When AgRbO₂ (C2/c) is calculated with DFT-PBEsol, the unit cell volume (16 atoms) is 345.7 Å³.
When CrB-type calcium monosilicide (Cmcm) is calculated with PET-OMat-S (machine-learned potential), the conventional cell volume (Z = 4) is 190.3 Å³.